Crystal; Space group; Functional; Energy above hull [meV/atom]; Cohesive energy [eV/atom]; States at Fermi level [per eV per atom]; Unenhanced Sommerfeld coefficient [mJ/(mol K²)]; Density [g/cm³]; Formation energy with spin-orbit coupling [eV/atom]
Au6GaAl2; C2/c; r2SCAN; 37; 3.63; 0.29; 6.21; 13.77; -0.246
Hg2CrTa2Se6; C2/m; r²SCAN+rVV10; 84; 4.11; 0.22; 5.7; 7.61; -0.634